DFT results

| Crystal | Space group | Method | Remark | Result |
|---|---|---|---|---|
| Al6Co2Nb | Fmmm, No. 69 | r²SCAN | - | cell volume V (Z = 4) 504.8 Å³ |
| K2CuFeH6 | P4/mmm | PET-OMat-S (machine-learned potential) | - | cell volume V 113.3 Å³; number of formula units Z 1; volume per atom 11.33 Å³ |
| NbO2 | Imma, No. 74 | GGA-PBEsol | - | cell volume V (Z = 4) 205.0 Å³ |
| CuGaZn2 | Pmm2, No. 25 | HSE | - | cell volume V 57.65 Å³; number of atoms in the cell 4 |
| BiN2STi4 | P-6m2, No. 187 | GGA-PBEsol | - | cell volume V (8 atoms) 107.0 Å³; volume per atom 13.38 Å³ |
| Zn4SSeTe2 | P3m1 | Stillinger-Weber (force field) | - | cell volume V 398.8 Å³; number of atoms in the cell 16 |
| C2HfSi | P3m1, No. 156 | GGA-PBEsol | - | cell volume V 52.14 Å³; number of formula units Z 1 |
| CaN2Th | R-3m, No. 166 | HSE06+D3 | - | cell volume V (hexagonal axes, Z = 3) 193.7 Å³ |
| FK | Fm-3m, No. 225 | GGA-PBE | - | cell volume V (Z = 4) 159.4 Å³ |
| B4PAs2Sb | R3m | GGA-PBEsol | - | cell volume V (hexagonal axes, Z = 3) 337.8 Å³ |
| B1 InN | - | MACE-MPA-0 (machine-learned potential) | - | cell volume V (Z = 4) 103.5 Å³ |
| Ir8Lu3MgSc4 | P4/mmm, No. 123 | r²SCAN | - | cell volume V 272.8 Å³; number of atoms in the cell 16; volume per atom 17.05 Å³ |
| Ba2MnO6Ta | Fm-3m, No. 225 | r²SCAN | not the ground state | cell volume V 531.7 Å³; number of formula units Z 4 |
| NpO6Pu | P-1, No. 2 | r²SCAN | - | cell volume V (Z = 1) 141.3 Å³ |
| BaIn2Mg3 | P6/mmm, No. 191 | GGA-PBEsol | - | cell volume V (Z = 1) 167.2 Å³; volume per atom 27.86 Å³ |
| Al3C4Y5 | C2/m, No. 12 | r²SCAN | - | cell volume V 442.6 Å³; number of formula units Z 2; volume per atom 18.44 Å³ |
| Cl2Cs4PdTe2 | Cmmm, No. 65 | r2SCAN+rVV10 | - | cell volume V (Z = 2) 653.6 Å³; volume per atom 36.31 Å³ |
| Nb2NiOsSn2 | I-42d, No. 122 | GGA-PBEsol | - | cell volume V 446.7 Å³; number of formula units Z 4 |
| CuPt-ordered GaInP2 | - | HSE | - | cell volume V (hexagonal axes) 276.0 Å³; number of formula units Z 3; volume per atom 23.00 Å³ |
| Pb4AtI7 | Cm | rVV10 | - | cell volume V (Z = 2) 1034 Å³ |
| Hg3S7SeZn5 | P3m1, No. 156 | optB88-vdW | - | cell volume V 358.1 Å³; number of atoms in the cell 16 |
| Au3CsTe2 | P-3m1, No. 164 | PET-OMat-S (machine-learned potential) | - | cell volume V 239.2 Å³; number of atoms in the cell 6; volume per atom 39.87 Å³ |
| Mo2NbW2 | Fmmm, No. 69 | GGA-PBEsol | - | cell volume V (20 atoms) 317.4 Å³ |
| rock-salt CaTe | Fm-3m, No. 225 | LDA | - | cell volume V (Z = 4) 240.0 Å³ |